Calculated properties

Q: What does HSE06+D3(BJ) give for C14H20CuF12N2O2 in P2/c (at 1.5 GPa)?
A: The computed band-gap energy is 3.76 eV.

Q: What does DFT-r2SCAN give for BaC6Te in R3c?
A: The computed band-gap energy is 2.82 eV.

Task: estimate the DFT-HSE06 result for GdPuO4 in I41/amd.
Answer: computed band-gap energy 1.55 eV

Q: What does DFT-r2SCAN give for CuSr2SbS5 in Cmc2_1, no. 36?
A: The computed band-gap energy is 0.14 eV.